Co2VSi3 in P-4m2 was studied in DFT-r2SCAN, where its volume of the conventional unit cell (Z = 1) equals 77.24 Å³.
Within DFT-PBE, orthorhombic ClCuMgP in Pmm2, orthorhombic is found to have a unit cell volume (4 atoms) of 91.27 Å³ and a volume per atom of 22.82 Å³.
Within DFT-PBEsol, tetragonal Si2VZr2 in P4/mbm, tetragonal is found to have a unit cell volume (Z = 2) of 165.5 Å³ and a volume per atom of 16.55 Å³.
monoclinic CH4N2S in P2_1/c, monoclinic was studied in PET-MAD-S 1.6+D3(BJ) (machine-learned potential), where its unit cell volume (Z = 4) equals 364.8 Å³.